First-principles data

| crystal | space group | method | remark | result |
|---|---|---|---|---|
| strontium chromate(VI) | Ia-3d | r²SCAN+rVV10 | - | magnetic moment 0.00 μB/formula unit |
| MgTa3Os4 | I4/mmm | DFT-r2SCAN | - | net magnetic moment 0.00 μB per formula unit |
| EuSiO2(OH)2 | C2 | DFT-r2SCAN | the magnetic order is undecided | total spin moment 7.00 μB per formula unit |
| thallium(III) oxide fluoride | P4/nmm | DFT-r2SCAN | - | magnetic moment 0.00 μB per formula unit |